Within r²SCAN, S on O's site next to W on Hf's site in monoclinic HfO2 (space group P21/c) (remark: a level of S_O–W_Hf may be missing) is found to have a metastable transition level above valence band (+5/+4) of -0.20 eV, a metastable transition level above valence band (+4/+3) of 1.02 eV, a metastable transition level above valence band (+3/+2) of 0.40 eV and a metastable transition level above valence band (-1/-2) of 4.53 eV.
The nitrogen–scandium complex (N_O–Sc_Zr) in baddeleyite (zirconium(IV) oxide) was studied in r²SCAN, where its metastable transition level above valence band (-1/-2) equals 1.22 eV.